Computed values

tetragonal BiLa5Sn2 (I4/mcm, no. 140) by DFT-r2SCAN -> J_s 0.16 T, spin polarization at E_F 58 %